{"formula": "WTiS2Te2", "sg": "P-6m2", "xc": "DFT (PBE)", "magnetic moment [μB/formula unit]": 0.18}
{"formula": "MnMoP2", "sg": "P63/mmc", "xc": "LDA (VWN)", "remark": "other calculations of this phase find no net moment", "total spin moment [μB/formula unit]": 1.60}
{"formula": "PbMg2O4", "sg": "Fd-3m", "xc": "DFT (r2SCAN)", "magnetic moment [μB per formula unit]": 0.00}
{"formula": "Sc2Ni3GeSi4", "sg": "Ibam", "xc": "DFT (r2SCAN)", "net magnetic moment [μB per formula unit]": 0.00}